formula  symmetry  functional  average Bader charge of Ca [e]  average Bader charge of In [e]  average Bader charge of Ge [e]
Ca2InGe  Amm2  r²SCAN  1.37  -1.11  -1.62